Simulation summary

MS2 gives WCoNi2Si8 in P2/m a volume of the unit cell (12 atoms) of 164.3 Å³.
r2SCAN+U predicts that tetragonal HgHfV2O8 in I-4 has a volume of the unit cell of 270.0 Å³ and a number of atoms in the cell of 24.
GGA-PBEsol predicts that orthorhombic dicalcium cuprate in Immm has a unit cell volume (Z = 2) of 146.5 Å³.
GGA-PBEsol predicts that monoclinic Nb2TaMo5W in Cm has a cell volume (Z = 2) of 288.2 Å³.
MACE-MPA-0 (machine-learned potential) predicts that tetragonal HfRuNiSi2 in I-4m2 has a volume of the conventional unit cell of 146.5 Å³, a number of atoms in the cell of 10 and a volume per atom of 14.65 Å³.
GAM gives rhombohedral In2Al2PSb3 in R3m a unit-cell volume (hexagonal axes) of 755.9 Å³ and a number of formula units Z of 3.
r2SCAN+rVV10 gives trigonal Ga2HfS4 in P3m1 a unit-cell volume of 155.0 Å³ and a number of formula units Z of 1.
r²SCAN predicts that trigonal Hf6C2B in P-31c has a unit cell volume (Z = 2) of 303.2 Å³.
r²SCAN gives orthorhombic La3Hf2O4N3 in Imm2 a unit-cell volume of 363.4 Å³, a number of atoms in the cell of 24 and a volume per atom of 15.14 Å³.
r2SCANh predicts that orthorhombic BiRhHf14Ti8O48 in Cmm2 has a conventional cell volume of 1688 Å³ and a number of atoms in the cell of 144.
DFT-LDA gives cubic HgY in Pm-3m a cell volume V of 47.73 Å³ and a number of atoms in the cell of 2.
PBE+U gives AgMn3F7 in Imma a volume of the conventional unit cell of 627.4 Å³, a number of formula units Z of 4 and a volume per atom of 14.26 Å³.
r²SCAN gives tetragonal InGa2Bi3 in I-4m2 a conventional cell volume of 410.1 Å³ and a number of atoms in the cell of 12.
r²SCAN gives orthorhombic Pt3Zn5 in Cmmm a unit-cell volume (16 atoms) of 226.2 Å³.
GGA-PBEsol gives tetragonal MgHfRh4Zn2 in P4/mmm a volume of the unit cell of 114.6 Å³, a number of formula units Z of 1 and a volume per atom of 14.32 Å³.
r2SCAN+U predicts that triclinic Nb7V8SiO32 in P1 has a unit cell volume (48 atoms) of 505.0 Å³ and a volume per atom of 10.52 Å³.
HSE gives CuMg2GaS4 in I-4 a conventional cell volume of 332.7 Å³, a number of atoms in the cell of 16 and a volume per atom of 20.80 Å³.
r2SCAN+rVV10 gives triclinic AgCdCl6 in P-1 a volume of the conventional unit cell (8 atoms) of 216.3 Å³.
SOGGA gives tetragonal Ta2AgAl in I4/mmm a conventional cell volume (Z = 2) of 132.2 Å³.
r²SCAN gives hexagonal carbon dioxide in P6_422 a cell volume V of 72.67 Å³, a number of formula units Z of 3 and a volume per atom of 8.075 Å³.
GFN1-xTB (tight binding) gives hexagonal WMoS2Se2 in P-6m2 (remark: doubtful: it relaxed to a cell whose proportions differ from the given one's by over 8%) a unit cell volume of 109.1 Å³ and a number of atoms in the cell of 6.
PET-MAD-S 1.6 (machine-learned potential) gives monoclinic NaPS2 in C2/c a cell volume (16 atoms) of 349.4 Å³.
r²SCAN predicts that rhombohedral TiMo4Ga2 in R-3m has a volume of the unit cell (hexagonal axes) of 640.9 Å³, a number of formula units Z of 6 and a volume per atom of 15.26 Å³.
GAM gives tetragonal Sc2V2SiGe in I4mm a conventional cell volume of 195.7 Å³ and a number of atoms in the cell of 12.
optB88-vdW predicts that tetragonal AgCuO in P4_322 has a volume of the conventional unit cell of 190.5 Å³ and a number of formula units Z of 4.
MACE-MPA-0 (machine-learned potential) gives TlPbBr3 in Pm-3m a unit-cell volume (5 atoms) of 212.8 Å³.
r2SCAN+rVV10 gives monoclinic Cu2HgSnTe3Se in Cm a unit-cell volume of 453.0 Å³ and a number of formula units Z of 2.
GGA-PBEsol predicts that tetragonal Sc8Si in I4/mmm has a cell volume V of 391.0 Å³ and a number of atoms in the cell of 18.
r²SCAN predicts that monoclinic FrAg2CuSe2 in C2/m has a unit cell volume of 402.5 Å³ and a number of formula units Z of 2.
rSCAN gives cubic AuAgIn in F-43m a unit-cell volume (Z = 4) of 266.1 Å³ and a volume per atom of 22.17 Å³.
HSE predicts that CrRh3O6 in P21/c has a volume of the conventional unit cell of 408.8 Å³ and a number of formula units Z of 4.
MACE-MPA-0 (machine-learned potential) gives monoclinic Ti3Nb2Cr2 in C2/m a cell volume V (Z = 2) of 221.2 Å³ and a volume per atom of 15.80 Å³.